Calculated properties

delafossite copper(I) gallium oxide in R-3m, Si_Ga by HSE06 hybrid DFT (remark: further charges may be stable) -> (0/+1) CTL above the VBM 2.38 eV, (0/+1) CTL below the CBM 0.07 eV
Y2OS2 in P21/c, S_O by DD-RSH-CAM -> (0/+2) CTL above the VBM 1.02 eV, (0/+2) CTL below the CBM 3.03 eV
Y2SrSi3O10 in P-1, O_i by r²SCAN with HSE06 band edges (remark: further charges may be stable) -> (0/+1) CTL above the VBM 1.27 eV, (0/+1) CTL below the CBM 5.55 eV, (-1/0) CTL above the VBM 2.79 eV, (-1/0) CTL below the CBM 4.03 eV, (-2/-1) CTL above the VBM 2.84 eV, (-2/-1) CTL below the CBM 3.98 eV
Cs2TeI6 in Fm-3m, I vacancy by r²SCAN+rVV10 with HSE06 band edges -> (0/+1) CTL above the VBM 0.86 eV, (0/+1) CTL below the CBM 0.92 eV, (-1/0) CTL above the VBM 1.54 eV, (-1/0) CTL below the CBM 0.23 eV
LiCaYBr6 in P-31c, Mg on Y's site by r²SCAN+rVV10 with HSE06 band edges (remark: further charges may be stable) -> (-1/0) CTL above the VBM 1.48 eV, (-1/0) CTL below the CBM 3.74 eV
ZnBa3ON2 in P4/mmm, S_N by HSE06 hybrid DFT (remark: further charges may be stable) -> (0/+1) CTL above the VBM 1.29 eV, (0/+1) CTL below the CBM 0.00 eV
MgZn3S4 in I-42m, S vacancy by HSE06 hybrid DFT -> (0/+2) CTL above the VBM 1.82 eV, (0/+2) CTL below the CBM 1.80 eV, (-1/0) CTL above the VBM 3.36 eV, (-1/0) CTL below the CBM 0.26 eV, (-2/-1) CTL above the VBM 3.59 eV, (-2/-1) CTL below the CBM 0.03 eV
tetragonal strontium titanium trioxide in I4/mcm, Mg_Ti–Nb_Ti complex by HSE06 hybrid DFT (remark: sensitive to the host's soft mode; the perfect host can distort, which the reference lacks; the host may rearrange around Mg_Ti–Nb_Ti(+1)) -> (-1/+1) CTL above the VBM 0.66 eV